First-principles data

At the r²SCAN level, the complex formed by a Si atom occupying a Ge lattice site and the Ge vacancy (SiGe–VGe) in argutite (germania) (remark: the host may rearrange around Si_Ge–v_Ge(0); Si_Ge–v_Ge can rearrange into a lower defect) shows a metastable transition level ε(-/0) measured from the VBM of 0.50 eV.
According to HSE06, the complex formed by an Al atom occupying a Si lattice site and a La atom occupying a Zr lattice site (AlSi–LaZr) in zircon (ZrSiO₄) (remark: the host may rearrange around Al_Si–La_Zr(+1)) has a metastable transition level ε(0/+) measured from the VBM of 0.69 eV and a metastable transition level ε(0/+) measured down from the CBM of 5.76 eV.
At the r²SCAN level, the complex formed by a N atom occupying an O lattice site and a F interstitial defect (N_O–Fᵢ) in m-zirconium dioxide (remark: N_O–F_i(0) can rearrange into a lower defect; N_O–F_i can rearrange into a lower defect) shows a metastable transition level ε(0/+) measured from the VBM of 0.12 eV and a metastable transition level ε(-/0) measured from the VBM of 2.08 eV.
According to r²SCAN, the complex formed by an Al atom occupying a Si lattice site and a P atom occupying a Si lattice site (AlSi–PSi) in hafnon (hafnium silicate) (remark: Al_Si–P_Si(-4) has rearranged away from the named sites; some electrons of Al_Si–P_Si(-4) may be the host's own) has a metastable transition level ε(4-/3-) measured from the VBM of 5.24 eV.
At the HSE06 level, the complex formed by an Al atom occupying a Sn lattice site and a Ga atom occupying a Sn lattice site (AlSn–GaSn) in tetragonal rutile tin dioxide (remark: the host may rearrange around Al_Sn–Ga_Sn(+1); a lower state of Al_Sn–Ga_Sn(+1) may be missing; the host may rearrange around Al_Sn–Ga_Sn(0)) shows a metastable transition level ε(0/+) measured from the VBM of 1.06 eV and a metastable transition level ε(0/+) measured down from the CBM of 1.78 eV.
At the HSE06 level, the complex formed by a Li atom occupying an Al lattice site and an Y atom occupying an Al lattice site (LiAl–YAl) in wurtzite aluminum nitride (remark: the host may rearrange around Li_Al–Y_Al(+1)) shows a metastable transition level ε(0/+) measured from the VBM of 1.13 eV and a metastable transition level ε(0/+) measured down from the CBM of 4.47 eV.
According to r²SCAN, C on B's site next to interstitial H in h-BN (space group P63/mmc) has a metastable transition level ε(+/2+) measured from the VBM of 1.58 eV and a metastable transition level ε(0/+) measured from the VBM of 0.02 eV.
According to HSE06, the complex formed by a Mg atom occupying a Hf lattice site and a Si atom occupying a Hf lattice site (MgHf–SiHf) in polar orthorhombic hafnia (space group #29) has a metastable transition level ε(2-/-) measured from the VBM of 1.40 eV and a metastable transition level ε(2-/-) measured down from the CBM of 4.68 eV.
At the r²SCAN level, the complex formed by a Ge atom occupying an Y lattice site and a Hf atom occupying an Y lattice site (GeY–HfY) in C-type yttria shows a metastable transition level ε(+/2+) measured from the VBM of 2.93 eV and a metastable transition level ε(0/+) measured from the VBM of 2.22 eV.
At the HSE06 level, the complex formed by an O atom occupying an As lattice site and a H interstitial defect (O_As–Hᵢ) in ZB gallium arsenide shows a metastable transition level ε(+/2+) measured from the VBM of 0.57 eV, a metastable transition level ε(+/2+) measured down from the CBM of 0.78 eV, a metastable transition level ε(0/+) measured from the VBM of 0.20 eV and a metastable transition level ε(0/+) measured down from the CBM of 1.15 eV.
According to HSE06, the complex formed by a Zr atom occupying a Si lattice site and the Si vacancy (ZrSi–VSi) in α-quartz silica (space group #154) (remark: Zr_Si–v_Si(-2) can rearrange into a lower defect; Zr_Si–v_Si(-2) may not be converged; Zr_Si–v_Si can rearrange into a lower defect) has a metastable transition level ε(3-/2-) measured from the VBM of 6.21 eV and a metastable transition level ε(3-/2-) measured down from the CBM of 1.57 eV.
According to r²SCAN, the complex formed by a Si atom occupying a Ga lattice site and a F interstitial defect (Si_Ga–Fᵢ) in α-gallium nitride has a metastable transition level ε(0/+) measured from the VBM of -0.30 eV.